Calculations on artroeite (AlF3H2O2Pb) with PBE yield a conventional cell volume (18 atoms) of 207.8 Å³.

Calculations on tetragonal AsLa2N (P4/mmm, #123) with SevenNet-0 (machine-learned potential) yield a volume of the conventional unit cell of 97.83 Å³ and a number of atoms in the cell of 4.

With r²SCAN+rVV10, we obtain for Sr6S5 (C2/m) a unit cell volume (22 atoms) of 653.4 Å³ and a volume per atom of 29.70 Å³.

With PET-OMAD-S (machine-learned potential), we obtain for monoclinic CdSeTe2Zn2 (P2, #3) a unit cell volume of 150.4 Å³ and a number of atoms in the cell of 6.

Calculations on orthorhombic GeNiRu3Si2Zr2 (Amm2, #38) with HSE06 yield a cell volume V of 268.8 Å³, a number of atoms in the cell of 18 and a volume per atom of 14.94 Å³.

Calculations on tetragonal Al4Sb5Sc (I-4, #82) with PBEsol yield a volume of the unit cell of 607.0 Å³ and a number of atoms in the cell of 20.

With TPSS, we obtain for hexagonal AsPb (P-6m2, #187) a conventional cell volume of 50.64 Å³ and a number of atoms in the cell of 2.

With GAM, we obtain for rhombohedral Cd4Hg3S6Se (R3m, #160) a cell volume V (hexagonal axes, Z = 3) of 1179 Å³.

Calculations on cubic AlFe4GeO8 (F-43m, #216) with SevenNet-l3i5 (machine-learned potential) yield a unit-cell volume (56 atoms) of 606.4 Å³.

Calculations on triclinic Cd15Hg16MoO16Se16 (P1, #1) with r2SCAN yield a volume of the conventional unit cell of 1388 Å³ and a number of formula units Z of 1.

Calculations on orthorhombic CuO8Zn7 (Amm2, #38) with MACE-MPA-0 (machine-learned potential) yield a unit-cell volume (Z = 2) of 396.7 Å³.

Calculations on monoclinic B2NbTi (Pm, #6) with r2SCAN yield a volume of the unit cell (Z = 1) of 43.98 Å³ and a volume per atom of 10.99 Å³.